| compound | symmetry | theory | result |
|---|---|---|---|
| hexagonal Mn5Ru | P-62m | MS-B86bl | volume of the unit cell (Z = 1) 65.47 Å³ |
| cubic MoReO6 | Fm-3m | DFT-PBE | volume of the unit cell (32 atoms) 437.1 Å³ |
| orthorhombic Ba2MoO4 | Immm | r2SCAN+U | cell volume 221.5 Å³; number of atoms in the cell 14; volume per atom 15.82 Å³ |
| orthorhombic SnSiO4 | Cmmm | DFT-PBE | unit cell volume 122.7 Å³; number of formula units Z 2; volume per atom 10.22 Å³ |
| Sn4Ge3Si3 | R3m | PET-OMAD-S (machine-learned potential) | conventional cell volume (hexagonal axes, 30 atoms) 788.5 Å³; volume per atom 26.28 Å³ |
| hexagonal IrCo | P-6m2 | r2SCAN+rVV10 | cell volume 25.53 Å³; number of formula units Z 1 |
| orthorhombic K2BiNbO6 | Pmm2 | MACE-MPA-0 (machine-learned potential) | volume of the conventional unit cell 147.2 Å³; number of formula units Z 1 |
| HZO (HfZrO4) | R-3m | DFT-PBEsol | unit cell volume (hexagonal axes) 192.4 Å³; number of atoms in the cell 18 |
| defect chalcopyrite manganese thiogallate | - | SevenNet-0 (machine-learned potential) | unit-cell volume 315.4 Å³; number of atoms in the cell 14 |
| orthorhombic Bi2CrS4 | Pnma | r2SCAN+rVV10 | conventional cell volume 1274 Å³; number of formula units Z 8; volume per atom 22.75 Å³ |
| trigonal HfZnAs2 | P3m1 | r2SCAN+rVV10 | unit cell volume (Z = 1) 84.96 Å³ |
| wurtzite cadmium telluride | P63mc | DFT-PBE | cell volume 145.1 Å³; number of formula units Z 2; volume per atom 36.28 Å³ |
| ZrSi2-type hafnium disilicide | - | DFT (LDA) | volume of the conventional unit cell (12 atoms) 186.3 Å³; volume per atom 15.53 Å³ |
| hexagonal Ga2SeS | P-6m2 | PBE+D3(BJ) | cell volume V (8 atoms) 183.7 Å³; volume per atom 22.96 Å³ |
| orthorhombic HfZrMo2O8 | C222 | PET-OMat-S (machine-learned potential) | unit cell volume 334.9 Å³; number of formula units Z 2; volume per atom 13.95 Å³ |
| trigonal Ni5Ta4O15 | P-3 | DFT-HSE06 | volume of the conventional unit cell (Z = 2) 510.7 Å³ |